Task: estimate the r2SCAN+rVV10 result for C20H16 [P-1].
Answer: distance to the next valence band 0.08 eV

Task: estimate the DFT (r2SCAN) result for La2P4Pd3 [P-4m2].
Answer: wavelength (dip in reflectance) 700 nm and reflectance (dip in reflectance) 35 %

Q: What does r2SCAN with HSE06 band edges give for a V(S) center in ordered Mg0.5Zn0.5S [P-4m2] (remark: further charges may be stable)?
A: The zero phonon line (hole capture at charge 0) is 1.97 eV, the relaxation energy (hole capture at charge 0) is 1.25 eV, the mean phonon energy (hole capture at charge 0) is 20 meV, the lower bound on the Huang Rhys factor (hole capture at charge 0) is 61.0, the classical barrier to nonradiative capture (hole capture at charge 0) is 0.10 eV and the emission peak if radiative (hole capture at charge 0) is 0.72 eV.

Q: What does DFT (r2SCAN) give for Mo3O8Sn2 [R3m]?
A: The bulk modulus is 39 GPa.

Task: estimate the r2SCAN+rVV10 result for SrCd5Cl12 [C2/m].
Answer: energy above hull 31 meV/atom, cohesive energy 3.00 eV/atom and density 3.87 g/cm³

Q: What does r2SCAN+rVV10 give for PtSe4Y2 [P-1]?
A: The volume is 24.2 Å³/atom.

Q: What does perturbation theory (r2SCAN) give for Na3InO3 [P21/c] (temperature: 900, bands: hse06, carriers: electrons, doping: 19)?
A: The electronic permittivity, as AMSET was given it is 3.2.

Task: estimate the DFT (r2SCAN) result for Co2CuGe [I4/mmm].
Answer: field gradient Vzz (Co) 1.69 ×10²¹ V/m², field gradient's asymmetry (Co) 0.00, quadrupole coupling size (Co) 17.1 MHz, highest NQR line (Co) 3.67 MHz, field gradient Vzz (Cu) -0.53 ×10²¹ V/m² and field gradient's asymmetry (Cu) 0.00

Task: estimate the r2SCAN+rVV10 result for C7H15NO4 [P21].
Answer: calculated least direct gap 5.86 eV

Task: estimate the r2SCAN+rVV10 result for a V(Zn)[0] center in ordered Cd0.5Zn0.5Te [R3m] (Zn-rich growth conditions).
Answer: unrelaxed formation energy 2.69 eV and change of net moment 0.0 μB

Q: What does DFT (LDA) give for CuPTe3 [Cmc21]?
A: The density of states within about 0.2 eV of the Fermi level is 0.189 states/eV per atom.

Q: What does DFT (r2SCAN) give for K2AmF7 [C2/c]?
A: The field gradient Vzz (K) is 1.10 ×10²¹ V/m², the field gradient's asymmetry (K) is 0.96, the quadrupole coupling size (K) is 1.60 MHz and the highest NQR line (K) is 0.916 MHz.

Task: estimate the r2SCAN+U result for LaMn5O15Sr4 [P-1].
Answer: net magnetic moment 0.00 μB/atom

Task: estimate the DFT (r2SCAN) result for Au4In6Rb [P-6m2].
Answer: states at the Fermi level 0.32 per eV per atom

Q: What does DFT (r2SCAN) give for BaF5Ga [C2/c]?
A: The energy above hull is 82 meV/atom, the cohesive energy is 4.77 eV/atom and the density is 4.34 g/cm³.

Task: estimate the DFT (r2SCAN) result for Ti2NiPdCu2In2 [P-4m2].
Answer: shear modulus 45.0 GPa, Young's modulus 123 GPa, Poisson ratio 0.36, density 8.52 g/cm³, hydrostatic bulk modulus 148 GPa and universal anisotropy index 3.3

Task: estimate the r2SCAN, with independent particles result for FePdS [P21/m] (gap: HSE06, wavelength: 193, period: 100, width: 30, height: 150).
Answer: film's refractive index n at 193 nm 1.96 and film's extinction coefficient k at 193 nm 1.37

Q: What does r2SCAN+rVV10 give for CH7N3O4S [P21/c]?
A: The electrons per atom (filled shells, C 2p) is 1.8, the band centre from the valence band top (filled shells, C 2p) is -5.84 eV, the electrons per atom (filled shells, H 1s) is 0.5, the band centre from the valence band top (filled shells, H 1s) is -7.31 eV, the electrons per atom (filled shells, O 2p) is 4.9 and the band centre from the valence band top (filled shells, O 2p) is -2.99 eV.

Task: estimate the DFT (r2SCAN) result for AmLi8O6 [R-3].
Answer: energy above hull 10 meV/atom, cohesive energy 4.32 eV/atom, density 4.58 g/cm³ and formation energy with spin-orbit coupling -2.216 eV/atom

Q: What does DFT (r2SCAN) give for Ca2Au2InAl3 [Cm]?
A: The elastic constant (C11) is 115 GPa, the elastic constant (C12) is 50.9 GPa, the elastic constant (C13) is 29.7 GPa, the elastic constant (C22) is 142 GPa, the elastic constant (C23) is 67.5 GPa and the elastic constant (C33) is 113 GPa.

Q: What does r2SCAN with HSE06 band edges give for a Si(Ga) center in ordered Ga0.5Al0.5P [R3m]?
A: The transition level above valence band (+1/0) is 2.21 eV and the transition level below conduction band (+1/0) is 0.05 eV.

Q: What does DFT (r2SCAN) give for Al2InPd9 [P4/mmm] (remark: metallic, and in good metals electrons carry most of the heat)?
A: The bulk over shear modulus is 3.73, the longitudinal sound speed is 4.76 km/s, the transverse sound speed is 2.12 km/s, the mean sound speed is 2.39 km/s, the Debye temperature is 289 K and the minimum lattice thermal conductivity is 0.82 W/(m K).

Task: estimate the r2SCAN+rVV10 result for HgGaBr [P3m1].
Answer: quadrupole coupling size (Br) 47.0 MHz and highest NQR line (Br) 23.5 MHz

Q: What does r2SCAN+U give for CNa3NiO7Si [P21/m]?
A: The nearest neighbours (C–O) is 1.27 Å, the nearest neighbours (Si–O) is 1.59 Å, the nearest neighbours (Ni–O) is 1.86 Å and the nearest neighbours (Na–O) is 2.19 Å.